Calculated properties

At the r²SCAN+rVV10 level, a configurationally random alloy of (Bi0.75In0.25)2Se3 [R-3m, No. 166] shows a ΔH_mix of 4.2 meV/atom, an enthalpic interaction parameter of 0.057 eV per shared site, a density of 7.15 g cm⁻³ and a volume expansion relative to Vegard's rule of 0.3 %. At the r²SCAN+rVV10 level, a configurationally random alloy of Hf(Se0.926O0.074)2 [P-3m1, No. 164] (remark: The cell didn't keep the structure that is given, since its atoms moved up to 0.9 Å from their sites, so its values are those of a distorted form) shows a ΔH_mix of 15.6 meV/atom, an enthalpic interaction parameter of 0.340 eV per shared site, a density of 7.30 g cm⁻³ and a volume expansion relative to Vegard's rule of 2.4 %. At the r2SCAN level, a configurationally random alloy of Au(Al0.738Ga0.262)2 [Fm-3m, No. 225] shows a ΔH_mix of 3.1 meV/atom, an enthalpic interaction parameter of 0.024 eV per shared site, a density of 8.32 g cm⁻³ and a volume expansion relative to Vegard's rule of -0.6 %. According to r2SCAN, a configurationally random alloy of Cu3AsS0.417Se3.583 [I-42m, No. 121] has a ΔH_mix of 2.5 meV/atom, an enthalpic interaction parameter of 0.053 eV per shared site, a density of 5.54 g cm⁻³ and a volume expansion relative to Vegard's rule of 0.1 %.